Computed values

[MACE-MPA-0 (machine-learned potential)] HfGeO4 (space group Cmmm): volume of the conventional unit cell (Z = 2) = 134.3 Å³
[r2SCAN+D3(BJ)] WZrS4 (space group Cmm2): unit cell volume (12 atoms) = 243.0 Å³, volume per atom = 20.25 Å³
[PET-OMat-S (machine-learned potential)] Ta5C6 (space group P63/mcm): cell volume V = 263.3 Å³, number of formula units Z = 2
[DFT-r2SCAN] LaCuCmO4 (space group I4mm): cell volume V = 193.5 Å³, number of atoms in the cell = 14
[DFT-r2SCAN] Sc2CoGaSe (space group P4/nmm): unit cell volume (Z = 2) = 180.7 Å³, volume per atom = 18.07 Å³
[SevenNet-l3i5 (machine-learned potential)] AgBC4N4 (space group P-43m): cell volume V (Z = 1) = 193.9 Å³
[DFT-PBEsol] NaIn2I3 (space group Immm): cell volume (12 atoms) = 450.4 Å³, volume per atom = 37.53 Å³
[vdW-DF3-opt1] SrPtAl (space group P-62m): cell volume V (Z = 3) = 192.1 Å³, volume per atom = 21.34 Å³